Simulation summary

Compound, Space group, Functional, Remark, Result
TiNbRu4Rh2Al4, #12, HISS, -, conventional cell volume 326.8 Å³; number of formula units Z 2
LiYbSb, #189, r2SCAN, -, conventional cell volume (Z = 3) 217.6 Å³; volume per atom 24.18 Å³
Y4GeSe3, #139, r2SCAN, -, conventional cell volume (Z = 2) 390.1 Å³
RbCaBr2I, #51, PBEsol+D3(BJ), -, conventional cell volume (10 atoms) 368.5 Å³; volume per atom 36.85 Å³
CuBiW2O8, #1, vdW-DF-C09, -, conventional cell volume 157.7 Å³; number of atoms in the cell 12; volume per atom 13.14 Å³
BaAlSnH, #156, r²SCAN+D3(BJ), -, conventional cell volume (4 atoms) 96.70 Å³; volume per atom 24.17 Å³
Ca3C3S, #39, BEEF-vdW, -, conventional cell volume 488.0 Å³; number of formula units Z 4; volume per atom 17.43 Å³
InCuGa2O4, #187, LDA, -, conventional cell volume (Z = 1) 92.70 Å³; volume per atom 11.59 Å³
FeCo4Al3, Im-3m, r2SCAN, -, conventional cell volume (Z = 2) 180.5 Å³; volume per atom 11.28 Å³
Rb2CuSbCl6, P-3m1, MACE-MPA-0 (machine-learned potential), -, conventional cell volume 299.9 Å³; number of formula units Z 1
Mn3Co, #221, PBEsol, doubtful, conventional cell volume (4 atoms) 40.71 Å³
HgZnTe2, #122, PBEsol, -, conventional cell volume 495.0 Å³; number of formula units Z 4
cubic perovskite PbSnO3, -, AM05, -, conventional cell volume 67.53 Å³; number of atoms in the cell 5
LuVO4, #12, HSE06, -, conventional cell volume 701.3 Å³; number of atoms in the cell 48
Rb2AgRhCl6, #225, PET-OMat-S (machine-learned potential), -, conventional cell volume 1055 Å³; number of atoms in the cell 40
CeO2, #136, CHGNet 0.3.0 (machine-learned potential), -, conventional cell volume 95.85 Å³; number of formula units Z 2
anatase TiO2, I41/amd, PBEsol, -, conventional cell volume (12 atoms) 136.2 Å³
GdRh3B, #221, r2SCAN, -, conventional cell volume (5 atoms) 73.98 Å³; volume per atom 14.80 Å³
CdHgTe2, #160, PBEsol, -, conventional cell volume (hexagonal axes) 830.0 Å³; number of atoms in the cell 24; volume per atom 34.59 Å³
Cd4STe3, #156, TM, -, conventional cell volume 256.2 Å³; number of formula units Z 1
ScYAl2N4, P4mm, PBEsol, -, conventional cell volume 87.31 Å³; number of formula units Z 1
CrPt6Pb, #123, OFR2, -, conventional cell volume (Z = 1) 126.2 Å³; volume per atom 15.78 Å³
MoAl4, #229, r2SCAN, -, conventional cell volume (10 atoms) 203.0 Å³
AlWCo6, #123, LDA, -, conventional cell volume (Z = 1) 85.17 Å³
HfPtCu2, #123, HSE06, -, conventional cell volume (Z = 1) 61.51 Å³; volume per atom 15.38 Å³
L10 AuCu, #123, EAM (force field), doubtful: it relaxed to a cell whose proportions differ from the given one's by over 8%, conventional cell volume 28.22 Å³; number of atoms in the cell 2
Hf6IrCo, #139, r2SCAN, -, conventional cell volume (Z = 2) 305.7 Å³
MoSi, Pm-3m, r2SCAN, -, conventional cell volume 27.80 Å³; number of atoms in the cell 2
NbMoN2, #187, SevenNet-l3i5 (machine-learned potential), -, conventional cell volume (Z = 1) 42.27 Å³
Fe4Co, #87, r2SCAN, -, conventional cell volume (Z = 2) 115.4 Å³
Mg2SnO4, #36, LDA, -, conventional cell volume 294.4 Å³; number of formula units Z 4
Cd2SnSiO6, #225, MACE-MPA-0 (machine-learned potential), -, conventional cell volume 443.0 Å³; number of atoms in the cell 40